Calculated properties

CaBiS2Br (C2/m), As-for-S substitution (4-fold site), sublattice concentration 1/12 / HSE06 / calculated gap between filled and empty levels 1.382 eV / net spin moment of the cell 1 μB / largest spin moment on one atom 0.550 μB
HfCuSiAs (P4/nmm) / r²SCAN / elastic constant (C11) 264 GPa / elastic constant (C12) 85.2 GPa / elastic constant (C13) 89.4 GPa / elastic constant (C33) 187 GPa / elastic constant (C44) 78.7 GPa / elastic constant (C66) 106 GPa